First-principles data

Calculations on Ag2S [Cmcm] with r²SCAN yield a unit-cell volume of 244.6 Å³ and a number of atoms in the cell of 12.
Calculations on LaAgNb₄O₁₂ [P2/c, No. 13] with r²SCAN yield a unit cell volume of 971.3 Å³ and a number of formula units Z of 4.
Calculations on RbAlPH [P6₃mc, No. 186] with HSE06 yield a volume of the unit cell (8 atoms) of 174.2 Å³ and a volume per atom of 21.78 Å³.
Calculations on SeS₂ [C2, No. 5] with r²SCAN+rVV10 yield a unit-cell volume of 913.3 Å³, a number of atoms in the cell of 36 and a volume per atom of 25.37 Å³.
With GGA-PBEsol, we obtain for Pb4SnSe2Te3 [Imm2] a unit cell volume (Z = 2) of 620.6 Å³.
Calculations on Ni₃P [I4̄, No. 82] with r²SCAN yield a unit cell volume (32 atoms) of 339.8 Å³ and a volume per atom of 10.62 Å³.
With r²SCAN+rVV10, we obtain for TlZrTe3 [Pmmn] a unit-cell volume (Z = 2) of 299.1 Å³.
Calculations on ordered Cd₀.₅Hg₀.₅S [R3m, No. 160] with Stillinger-Weber (force field) yield a unit cell volume (hexagonal axes, 24 atoms) of 599.6 Å³.
Calculations on Pd₆Ge₂Sb [P6̄2m, No. 189] with r²SCAN yield a volume of the unit cell of 143.2 Å³, a number of atoms in the cell of 9 and a volume per atom of 15.91 Å³.
Calculations on Hf6CN5 [C2/m] with r²SCAN yield a unit cell volume (24 atoms) of 282.0 Å³ and a volume per atom of 11.75 Å³.
Calculations on SnGeO₄ [I4̄m2, No. 119] with MACE-MPA-0 (machine-learned potential) yield a cell volume V of 151.4 Å³ and a number of formula units Z of 2.
Calculations on La₄HfZr₂O₁₂ [R3̄, No. 148] with PET-OMat-S (machine-learned potential) yield a unit cell volume (hexagonal axes) of 795.5 Å³ and a number of atoms in the cell of 57.
Calculations on Si₅C₃Ge₂ [Imm2, No. 44] with SevenNet-l3i5 (machine-learned potential) yield a conventional cell volume of 278.0 Å³ and a number of formula units Z of 2.
Calculations on ScTiRh2 [P4/mmm] with r²SCAN yield a unit cell volume (Z = 1) of 62.44 Å³ and a volume per atom of 15.61 Å³.
With LDA, we obtain for Ta₂WCu [P4/mmm, No. 123] a volume of the conventional unit cell (4 atoms) of 60.73 Å³ and a volume per atom of 15.18 Å³.
With SevenNet-l3i5 (machine-learned potential), we obtain for Si₂GeSn [P3m1, No. 156] a cell volume V of 196.3 Å³ and a number of formula units Z of 2.
With r²SCAN+rVV10, we obtain for Sc₃MgPtP₅ [P3m1, No. 156] a unit cell volume of 1459 Å³ and a number of formula units Z of 8.
Calculations on GaSiN₂ [P6₃/mmc, No. 194] with GGA-PBEsol yield a cell volume of 90.02 Å³, a number of atoms in the cell of 8 and a volume per atom of 11.25 Å³.
With vdW-DF2, we obtain for Cs₃RbK₂BiAs [P3m1, No. 156] a unit cell volume of 415.4 Å³ and a number of atoms in the cell of 8.
Calculations on Cs₂TlGaCl₆ [Fm3̄m, No. 225] with SevenNet-0 (machine-learned potential) yield a unit-cell volume of 1324 Å³ and a number of formula units Z of 4.
With vdW-DF3-opt2, we obtain for WPtS₃Se [P3m1, No. 156] a cell volume V (Z = 1) of 114.4 Å³ and a volume per atom of 19.06 Å³.
Calculations on Lu [P63/mmc] with HSEsol yield a volume of the unit cell (2 atoms) of 58.88 Å³.
Calculations on CoNi₃Si₈ [Cmmm, No. 65] with SOGGA yield a unit cell volume of 303.9 Å³ and a number of formula units Z of 2.
With r²SCAN-L, we obtain for HfZr₂SiC₄ [P3m1, No. 156] a volume of the unit cell of 118.4 Å³ and a number of formula units Z of 1.